Na₂(HPO₃F)₂·5H₂O [C2/c] by r²SCAN+rVV10 -> calculated E_g^dir 6.01 eV
NiAg₃ [P6₃/mmc] by EAM (force field) -> VRH shear modulus G 35.07 GPa, Young's modulus E in the Hill approximation 95.41 GPa, second-order elastic constant C11 174.1 GPa, second-order elastic constant C12 99.73 GPa, second-order elastic constant C13 76.37 GPa, second-order elastic constant C33 171.9 GPa
Y₅NiZn₄ [P4/mmm] by r²SCAN -> plasma frequency ω_p 3.67 eV, √⟨v_F²⟩ 3.78 ×10⁵ m/s, electrical resistivity times electron MFP 15.0 ×10⁻¹⁶ Ω m², ħω_p,min 3.10 eV, Drude plasma energy (maximum over directions) 3.93 eV, ρ × λ (best axis) 13.4 ×10⁻¹⁶ Ω m²
RbIn₂PuI₆ [R3] by r²SCAN+U -> calculated E_g^dir 1.01 eV, calculated SOC-corrected band gap 1.16 eV
BaZrAs₂ [R3̄m] by r²SCAN+rVV10 -> interband ε_2 averaged over 800–2500 nm 13
ScZr₃Rh₄ [Pmmm] by r²SCAN -> EFG V_zz (Sc) 0.95 ×10²¹ V/m², electric field gradient asymmetry η at the scandium nucleus 0.48, magnitude of C_Q(Sc) 5.05 MHz, position of the highest-frequency peak in the scandium NQR spectrum 1.06 MHz
Sr₂Pd₄Bi₃ [Cmce] by r²SCAN -> EFG V_zz (Sr) 3.31 ×10²¹ V/m², electric field gradient asymmetry η at the strontium nucleus 0.12, magnitude of C_Q(Sr) 24.4 MHz, position of the highest-frequency peak in the strontium NQR spectrum 4.07 MHz
Ca₂In₂Bi₃(100) surface [C2/m], 8.1 Å slab by HSE06 (remark: doubtful: it includes the strain energy of another functional's geometry) -> surface energy per unit area 0.47 J m⁻²
HfTi₂B₆ [P6/mmm] by r²SCAN -> density of states at the Fermi energy 0.11 per eV per atom
Bi₂Ge₂Te₅ [R3m] by r²SCAN+rVV10 and r²SCAN -> electron–LO-phonon coupling constant α_e 0.232, electron polaron binding energy 3.2 meV, electron polaron mass 0.23 m₀, mean energy of the longitudinal polar phonons 14 meV
Os2Al3 [I4/mmm] by r²SCAN -> calculated VBM–CBM gap 0.00 eV
CNH₆F [R3m], biaxially strained by +0.5% in the (0001) plane by HSE06+BSE -> lowest direct exciton binding energy 2.015 eV, E_opt (first bright exciton) 6.457 eV, refractive index at 589 nm including excitonic effects 1.499
Y₅Rh₂Ag [I4/mcm] by r²SCAN -> density of states at the Fermi energy 0.65 per eV per atom
Cs₃RbLi₂P₂ [Pm], [100] axis strained uniaxially by -1.5% by r²SCAN (remark: without LO-TO splitting) -> highest Γ-point phonon frequency 510 1/cm
Au2ZnIn3 [Pn-3m] by HSE12s -> density of electronic states g(E) within roughly 0.4 eV on either side of the Fermi level 0.315 states/eV per atom
Ni₆SiS₂ [I4mm], neutral B at an interstitial site (Bᵢ), cell size N_atoms = 36 by r²SCAN -> displacement d_max of the most displaced host atom 1.113 Å
Mg2NiO4 [Imma] by r²SCAN+U -> max. phonon frequency 758 1/cm, highest LO phonon frequency at Γ 758 1/cm, mean vibrational frequency 431 1/cm, Debye temperature Θ_D based on the mean phonon frequency ⟨ω⟩ 826 K, largest gap in the vibrational density of states (VDOS) 0 1/cm, zero-point vibrational energy 80.1 meV/atom
TaCo₂Rh [P4/mmm] by r²SCAN -> magnitude of C_Q(Co) 44.8 MHz, position of the highest-frequency peak in the cobalt NQR spectrum 9.46 MHz, EFG V_zz (Rh) -6.66 ×10²¹ V/m², electric field gradient asymmetry η at the rhodium nucleus 0.00
Hf₂RuPdSb₂ [I4̄2d] by r²SCAN + SOC (remark: The undoped crystal's own electrons and holes change the coefficient by 10 μV/K or more up to 10¹⁸ per cm³ at 900 K, and the second set's often at heavier doping and lower temperature too. Those values hang on the gap, and on giving electrons and holes the same relaxation time. HSE06 gives these bands a gap of 1.12 eV) -> intrinsic thermopower at 600 K with a scattering rate proportional to the density of states -93 μV K⁻¹, intrinsic thermopower at 900 K with a scattering rate proportional to the density of states -123 μV K⁻¹
AgSb2As [P4mm] by r²SCAN -> ρλ figure of merit along the worst transport axis 16.9 ×10⁻¹⁶ Ω m²
CuV₆O₁₅(010) surface [P1̄], outermost layer a half layer of O, subsurface Cu by r²SCAN -> avg. surface energy γ_s 0.45 J m⁻², mean surface stress (f_xx + f_yy)/2 (tension positive) -0.1 N/m
LuNiC2 [Amm2] by r²SCAN+D3 -> formation energy from the elements -0.43 eV per atom
CuPSe [Pnma] by GGA-PBEsol -> density of electronic states g(E) within roughly 0.4 eV on either side of the Fermi level 0.219 states/eV per atom
ZrCu2 [I4/mmm] by r²SCAN -> formation energy from the elements -0.11 eV per atom
RhGe on GaAs(001) by r²SCAN with HSE06 band edges (remark: this method failed a lab check: a barrier's change between two contacts on one III–V crystal; this method failed a lab check: a barrier's change between two nitrides or other such compounds on Si or Ge) -> electron injection barrier 0.73 eV, hole injection barrier 0.50 eV
CdMnGeCl₆ [P4₂nm] by r²SCAN+U+rVV10 -> EFG V_zz (Cd) -1.97 ×10²¹ V/m², electric field gradient asymmetry η at the cadmium nucleus 0.26, EFG V_zz (Mn) -0.89 ×10²¹ V/m², electric field gradient asymmetry η at the manganese nucleus 0.39, magnitude of C_Q(Mn) 7.14 MHz, position of the highest-frequency peak in the manganese NQR spectrum 2.08 MHz
N₂Se₂SCl [Pbca] by HSE06+D3 -> calculated E_g^dir 2.07 eV, mass density 3.44 g/cm^3, E_hull (compound itself excluded from the hull) 452 meV/atom
InAs [P42/mnm], (301) surface by r²SCAN+rVV10 -> surface energy per unit area 0.57 J m⁻² [experimental value: InAs (F-43m): surface energy = 0.43 J/m² (single crystal, (110) face, indentation)]
Gd₈Si₈O₂₇ [P1] by r²SCAN -> modulus of rigidity 49 GPa, elastic modulus 131 GPa
ordered ZnTe₀.₂Se₀.₈ [I4̄m2], N incorporated on the Se sublattice (N_{Se}), Wyckoff position 4f (0, 0.5, 0.05), growth conditions most favorable for the defect by r²SCAN with HSE06 band edges -> defect formation enthalpy with the Fermi energy at midgap 1.65 eV
Zr₅TaC₂N₄ [P6̄m2] by r²SCAN -> density of electronic states g(E) within roughly 0.4 eV on either side of the Fermi level 0.238 states/eV per atom
CoNi₅Zn₆(010) surface [Cmmm], 5.8 Å slab by r²SCAN -> average nearest-neighbor distance ⟨d_NN⟩ 2.428 Å, film thickness t from the outermost nuclear positions 4.119 Å, shortest interatomic distance 2.385 Å